Calculated properties

Al₂Pt₃Sr in P6/mmm, hexagonal / DFT (r2SCAN) / cell volume V: 109.4 Å³ / number of formula units Z: 1 / volume per atom: 18.24 Å³
AlCu₂NiSc₄ in R-3m, rhombohedral / DFT (r2SCAN) / unit cell volume (hexagonal axes): 413.5 Å³ / number of atoms in the cell: 24 / volume per atom: 17.23 Å³
Cu₂YLaS₄ in P-3m1, trigonal / BLYP / unit cell volume (8 atoms): 234.6 Å³
KRu4O8 in I4/m / DFT (r2SCAN) / unit cell volume (26 atoms): 307.3 Å³
NiZnAs in Pmn21 / DFT (PBEsol) / volume of the unit cell: 171.9 Å³ / number of formula units Z: 4
Na3CrF6 in P21/c / r2SCAN+U / conventional cell volume (Z = 2): 242.6 Å³
LaOs2Al2B in P4/mmm / hybrid DFT (HSE06) / unit-cell volume (Z = 1): 100.1 Å³
GaIn₂As₃ in I-4m2, tetragonal / DFT (PBE) / unit cell volume: 331.7 Å³ / number of atoms in the cell: 12
Pb₂SSe in P4/nmm, tetragonal / CHGNet 0.3.0 (machine-learned potential) / unit cell volume: 230.0 Å³ / number of formula units Z: 2 / volume per atom: 28.75 Å³
barium hexafluoroplumbate in R-3, rhombohedral / SevenNet-l3i5 (machine-learned potential) / unit-cell volume (hexagonal axes): 394.0 Å³ / number of atoms in the cell: 24
C14 HfAl2 in P63/mmc / vdW-DF-cx / cell volume (12 atoms): 204.4 Å³
ZnCdMg₂O₄ in Imm2, orthorhombic / DFT (PBE) / unit cell volume (32 atoms): 350.5 Å³
HfBaLi₂Si₂O₈ in C2/m, monoclinic / hybrid DFT (HSE06) / unit cell volume (Z = 2): 361.5 Å³
InSbNb₂O₈ in C2, monoclinic / MACE-MPA-0 (machine-learned potential) / volume of the unit cell: 304.4 Å³ / number of formula units Z: 2 / volume per atom: 12.68 Å³
Cu2CdSiS4 in I-42m / r2SCAN+rVV10 / volume of the conventional unit cell: 301.6 Å³ / number of formula units Z: 2
PtAl₃ in Pm-3m, cubic / MS-B86bl / unit cell volume (Z = 1): 60.11 Å³ / volume per atom: 15.03 Å³
Zn₂Cd₂SeS₃ in C2, monoclinic / DFT (r2SCAN) / conventional cell volume: 368.8 Å³ / number of atoms in the cell: 16 / volume per atom: 23.05 Å³
SnAlGaSb₂ in Pnma, orthorhombic / HSE06+D3 / unit cell volume (20 atoms): 579.6 Å³ / volume per atom: 28.98 Å³
AgNi₂La₂ in Cmmm, orthorhombic / WC / unit cell volume (Z = 2): 209.9 Å³
Hg₃SSe₂ in C2/c, monoclinic / r2SCAN+rVV10 / conventional cell volume (24 atoms): 625.7 Å³
TaVW2 in Pmmm / DFT (r2SCAN) / unit-cell volume (4 atoms): 63.10 Å³
CuNb₆AsP in P-6, hexagonal / DFT (r2SCAN) / volume of the unit cell: 148.4 Å³ / number of atoms in the cell: 9
AlGaNAs in P3m1, trigonal / DFT (PBE) / unit-cell volume (Z = 1): 68.27 Å³ / volume per atom: 17.07 Å³
mercury telluride in P6₃/mmc, hexagonal / PET-OMat-S (machine-learned potential) / conventional cell volume (4 atoms): 142.9 Å³
VNa₃OS₃ in Cmc2₁, orthorhombic / hybrid DFT (HSE06) / unit cell volume (32 atoms): 682.2 Å³
Al₈Au in I4/mmm, tetragonal / DFT (r2SCAN) / unit-cell volume: 286.5 Å³ / number of formula units Z: 2 / volume per atom: 15.92 Å³
MoNb₃S₈ in R3m, rhombohedral / HSE06+D3(BJ) / conventional cell volume (hexagonal axes): 632.5 Å³ / number of formula units Z: 3 / volume per atom: 17.57 Å³
BiRa₃O₃Br₃ in Pnma, orthorhombic / r2SCAN+rVV10 / cell volume: 1165 Å³ / number of atoms in the cell: 40
silica in Cmcm, orthorhombic / Tersoff (force field) / unit-cell volume (48 atoms): 946.6 Å³
MgKP in P4/nmm, tetragonal / DFT (r2SCAN) / volume of the unit cell: 149.6 Å³ / number of formula units Z: 2
AuRbSeS in Cmmm, orthorhombic / r2SCAN+rVV10 / unit cell volume (16 atoms): 438.2 Å³
BiSb₃Te₆ in Pm, monoclinic / rVV10 / unit-cell volume (Z = 1): 347.0 Å³